Task: estimate the r²SCAN result for cubic zirconium(III) nitride.
Answer: electronic density of states near the Fermi level (within about 0.4 eV) 0.326 states/eV per atom

Task: estimate the PBE+D3 result for fcc aluminium.
Answer: electronic density of states near the Fermi level (within about 0.4 eV) 0.388 states/eV per atom

Task: estimate the LDA result for YMg [R-3m].
Answer: electronic density of states near the Fermi level (within about 0.4 eV) 1.030 states/eV per atom

Q: What does GGA-PBEsol give for ordered YSe0.75S0.25 [Pm-3m]?
A: The electronic density of states near the Fermi level (within about 0.4 eV) is 0.449 states/eV per atom, the Hill shear modulus is 37.48 GPa, the VRH Young's modulus is 98.95 GPa, the highest Γ-point phonon frequency of the simulation cell is 243.8 cm⁻¹, the enthalpy of mixing ΔH_mix from the Fm-3m end members YS and YSe is 17.95 meV per atom and the polycrystalline Poisson's ratio ν (Hill average) is 0.320.

Q: What does r²SCAN give for ThNi2B2C [I4/mmm]?
A: The electronic density of states near the Fermi level (within about 0.4 eV) is 0.496 states/eV per atom.

Q: What does r²SCAN give for a gallium dopant on a silicon site (site 2 of 4) in Si6C5Ge [Pmm2] (x_Ga = 16.7%)?
A: The electronic density of states near the Fermi level (within about 0.4 eV) is 0.201 states/eV per atom.

Q: What does GGA-PBEsol give for CsCl-type rhodium aluminide (remark: doubtful)?
A: The electronic density of states near the Fermi level (within about 0.4 eV) is 0.289 states/eV per atom.

Task: estimate the LDA result for ordered Zr0.5Ti0.5CrN2 [P4/mmm] (superlattice period 1 + 1).
Answer: electronic density of states near the Fermi level (within about 0.4 eV) 0.427 states/eV per atom, spin polarization around the Fermi energy 21.00 % and maximum local spin moment 2.756 Bohr magnetons